Ge1 Se4 Sn1 Sr1 [P21, No. 4] was studied in r2SCAN+rVV10, where its ρ equals 4.91 g/cc, its signed distance to the hull of all other phases (positive above) equals 46 meV atom⁻¹ and its crystal binding energy relative to isolated atoms equals 3.82 eV per atom.

N2 O1 Si2 [Cmc21, No. 36] was studied in DFT (r2SCAN), where its Fröhlich coupling constant for electrons equals 1.09, its Fröhlich polaron binding energy for electrons equals 129.4 meV, its Fröhlich polaron coupling constant αh of valence-band holes equals 2.77, its Eb of the large hole polaron equals 337.6 meV, its high-frequency dielectric constant ε∞ used in the polaron model equals 3.19 and its static dielectric constant ε0 in the Fröhlich polaron model equals 5.9.